1. Al₄Pt₃MgLa₂ (space group P4̄m2, #115): r²SCAN minimum platinum–aluminum bond distance d_min 2.50 Å, minimum magnesium–aluminum bond distance d_min 2.66 Å, minimum lanthanum–platinum bond distance d_min 3.30 Å